DFT results

Within r2SCAN, Al₂CaGa₂Sr (P3̄m1) is found to have a Sr 4d projected DOS at the Fermi level (states/eV per Sr atom) of 0.29, a Ca 3d projected DOS at the Fermi level (states/eV per Ca atom) of 0.25, a Ga 4s projected DOS at the Fermi level (states/eV per Ga atom) of 0.004, a Ga 4p projected DOS at the Fermi level (states/eV per Ga atom) of 0.41 and an Al 3p projected DOS at the Fermi level (states/eV per Al atom) of 0.16.
Within r2SCAN, Bi₆CdO₂₀P₄ (P1̄) is found to have a distance between the nearest phosphorus and oxygen atoms of 1.54 Å, a distance between the nearest bismuth and oxygen atoms of 2.10 Å and a distance between the nearest cadmium and oxygen atoms of 2.29 Å.